First-principles data

- MnHfO$_3$ (R32, #155): HSE06 computed lowest direct bandgap 4.65 eV
- ZrRuNiSi$_2$ (I-4m2, #119): SevenNet-0 (machine-learned potential) wavenumber of the lowest-lying optical phonon at the Brillouin zone centre (negative if imaginary) 114.5 cm-1
- Ruddlesden-Popper Ba$_2$PbO$_4$ (I4/mmm, #139): HSE06 computed lowest direct bandgap 3.28 eV, mass per unit volume 7.37 g/cc, energy relative to the most stable decomposition products -25 meV/atom; vs experiment: density 7.34 g/cm³ (tetragonal)
- RbLuTa$_2$O$_7$ (R3, #146): r2SCAN shear modulus μ 20 GPa, Young's modulus E 45 GPa
- YAgS2 (I41md): r2SCAN, of the electrons alone n 2.616, double refraction 0.127
- calcite CaCO$_3$ (R-3c, #167), +3% uniaxial strain along [0001]: PBEsol wavenumber of the lowest-lying optical phonon at the Brillouin zone centre (negative if imaginary) 92.98 cm-1, κ$_l$,avg (300 K) 2.937 W/mK, lattice thermal conductivity perpendicular to the c axis at 300 K 2.914 W/mK, lattice thermal conductivity parallel to c (300 K) 2.983 W/mK, average κ$_L$ at 300 K (isotopically pure) 2.949 W/mK; vs experiment: unstrained CaCO3 (calcite, R-3c): thermal conductivity 4.64 W/(m K), thermal conductivity 4.646 W/(m K) (in the basal plane, 298 K), thermal conductivity 5.5 W/(m K) (along c, 273 K)
- In2AlGaS3Se (Pm): PBE computed bandgap 1.22 eV
- CaLa$_3$Co$_3$C$_3$ (Amm2, #38): r2SCAN compression modulus 72 GPa
- Ba$_2$MgAs$_2$ (Ibam, #72): PBE heat of formation -1.06 eV per atom
- cubic BaSnO$_3$ (Pm-3m, #221), at 5 GPa: PW91 m$_e$* 0.18 m_0; vs experiment: BaSnO3 (cubic perovskite, Pm-3m): electron mass 0.19 m_e (film, 1.6e+19 carriers per cm³, at or below this carrier density)
- B2 CoAl (Pm-3m, #221): PBE volume 11.7 Å3/atom
- NbAlN2 (P3m1): PET-OMat-S (machine-learned potential) volume 12.0 Å3/atom
- Ti$_2$NCl$_2$ (P-3m1, #164): r2SCAN+rVV10 total magnetic moment per atom 0.00 μB/atom
- NbSe2Br2 (P-1): PBE total magnetic moment per atom 0.00 μB/atom
- CaPtH2 (P4/mmm): PBEsol with the coupling to phonons linear specific heat coefficient 3.20 mJ/(mol K²)
- CePt (Cmcm): PBE mass per unit volume 11.75 g/cc, energy relative to the most stable decomposition products -75 meV/atom, crystal binding energy relative to isolated atoms 6.02 eV per atom, N(E$_F$) 2.79 per eV per atom
- LiMgPdSb (F-43m, #216): PBEsol wavenumber of the lowest-lying optical phonon at the Brillouin zone centre (negative if imaginary) 100.1 cm-1
- ThSiO$_4$ (I4$_1$/amd, #141), (110) facet, 12.6 Å film: HSEsol surface ionization potential 8.13 eV
- RhPtCuAl$_3$ (P4mm, #99): PBEsol wavenumber of the lowest-lying optical phonon at the Brillouin zone centre (negative if imaginary) 82.78 cm-1
- KNiO$_2$ (I-42d, #122): r2SCAN+U total magnetic moment per atom 0.00 μB/atom
- Sn$_2$SiO$_4$ (Fd-3m, #227): PBEsol polycrystalline longitudinal elastic wave velocity v$_l$ 5.409 km s⁻¹, S-wave velocity of the polycrystalline material 2.145 km s⁻¹, θ$_D$ from the mean sound velocity 302.1 K
- CrNiAs (P-62m), +6.75% shear strain between [11-20] and [1-100]: revPBE computed bandgap 0.00 eV
- cubic BN, -4.5% biaxial strain in the (001) plane: GFN1-xTB (tight binding) wavenumber of the lowest-lying optical phonon at the Brillouin zone centre (negative if imaginary) 1065 cm-1
- La2Pt2InH2 (P4/mbm): r2SCAN heat of formation -0.88 eV per atom